{"compound": "monoclinic Sr2Bi2O2Se3(010) surface", "space_group": "#12", "system": "8.1 Å film", "method": "DFT (r2SCAN)", "E_vac − E_CBM [eV]": 2.81}
{"compound": "Ag8InGa4", "space_group": "C2/m", "method": "DFT (r2SCAN)", "average QTAIM atomic volume of Ag [Å^3]": 17.9, "average QTAIM atomic volume of In [Å^3]": 19.2, "average QTAIM atomic volume of Ga [Å^3]": 16.2}
{"compound": "CsBr3", "space_group": "Pnma", "system": "(010) surface, 16.4 Å film", "method": "TASK", "E_vac − E_CBM [eV]": 3.61}
{"compound": "tetragonal Y2Pt4AuGe3", "space_group": "#115", "method": "DFT (r2SCAN)", "density of states at the Fermi level with spin-orbit coupling [per eV per atom]": 0.51}
{"compound": "triclinic Pd2CrO6", "space_group": "#2", "system": "at 300 K", "method": "r2SCAN+rVV10", "50% quantile of the κ_L-weighted phonon frequency distribution [1/cm]": 95, "90% quantile of the κ_L-weighted phonon frequency distribution [1/cm]": 217}
{"compound": "trigonal Hf2Rh3Zn", "space_group": "#164", "method": "DFT (r2SCAN)", "ε_2 at 0.5 eV excluding the intraband (Drude) term": 52, "ε_2 at 0.75 eV excluding the intraband (Drude) term": 31, "ε_2 at 1 eV excluding the intraband (Drude) term": 26, "ε_2 at 1.25 eV excluding the intraband (Drude) term": 20, "ε_2 at 1.5 eV excluding the intraband (Drude) term": 18, "ε_2 at 2 eV excluding the intraband (Drude) term": 12}
{"compound": "orthorhombic AuCOBr", "space_group": "#31", "system": "on the lattice of CuCOBr", "method": "PET-OMAD-S+D3(BJ) (machine-learned potential)", "frequency of the lowest Γ-point optical mode (negative values denote imaginary frequencies) [1/cm]": 25.84}
{"compound": "olivine lithium manganese(II) phosphate", "method": "r2SCAN+U", "specific isochoric heat capacity c_v at T = 298 K [J/g·K]": 0.768}
{"compound": "Ni2Ag6In", "space_group": "Immm", "method": "MACE-MPA-0 (machine-learned potential)", "frequency of the lowest Γ-point optical mode (negative values denote imaginary frequencies) [1/cm]": 69.23}
{"compound": "Pt3TeS2Se3", "space_group": "Cm", "system": "sheet, 3 layers", "method": "r2SCAN+D3(BJ)", "energy of cleavage [J m⁻²]": 0.47}
{"compound": "tetragonal ordered SrSe0.5S0.5", "space_group": "#123", "system": "conduction electrons", "method": "r2SCAN with spin–orbit coupling", "thermoelectric power (TEP) at 600 K with doping of 1e+18 per cubic centimetre [uV/K]": -584, "thermoelectric power (TEP) at 600 K with doping of 1e+19 per cubic centimetre [uV/K]": -386, "thermoelectric power (TEP) at 600 K with doping of 1e+20 per cubic centimetre [uV/K]": -197, "thermoelectric power (TEP) at 600 K with doping of 1e+21 per cubic centimetre [uV/K]": -60}
{"compound": "monoclinic Tl2BaPuCl8", "space_group": "#10", "method": "r2SCAN+rVV10", "on-site magnetic moment m_Pu [μ_B]": 4.02}
{"compound": "K4HBrCl2", "space_group": "P2/m", "method": "r2SCAN+rVV10", "E_f [eV/atom]": -1.69}
{"compound": "LiPbPuCl6", "space_group": "P-31c", "method": "r2SCAN+rVV10", "calculated E_g (direct) [eV]": 1.09, "calculated E_g^SOC [eV]": 0.91}
{"compound": "Mg0.6875Cd0.3125S/In0.0625Al0.0625Ga0.875As interface, (110) orientation, at the in-plane lattice constant of GaAs", "method": "HSE06 with spin–orbit coupling", "valence band offset E_v(Mg0.6875Cd0.3125S) − E_v(In0.0625Al0.0625Ga0.875As) [eV]": -2.15, "calculated energy gap of Mg0.6875Cd0.3125S [eV]": 3.52, "calculated energy gap of In0.0625Al0.0625Ga0.875As [eV]": 1.27}
{"compound": "SrGa2Si2O8", "space_group": "C2/c", "system": "Cr on Ga's site, site 8f at 0.13 0.07 0.88, in the growth that favours it most", "method": "r2SCAN with HSE06 band edges", "E_form at the VBM (q = -3) [eV]": 17.85}